[r2SCAN meta-GGA] SrCoC [P2₁/c, no. 14]: elastic stiffness C44 = 77.7 GPa, elastic stiffness C55 = 51.5 GPa, elastic stiffness C66 = 42.1 GPa, elastic stiffness C15 = -12.7 GPa, elastic stiffness C25 = -10.3 GPa, elastic stiffness C35 = -44.5 GPa
[r2SCAN meta-GGA] SmMn₆Ge₆ [P6/mmm, no. 191]: elastic stiffness C11 = 250 GPa, elastic stiffness C12 = 63.5 GPa, elastic stiffness C13 = 54.5 GPa, elastic stiffness C33 = 313 GPa, elastic stiffness C44 = 79.5 GPa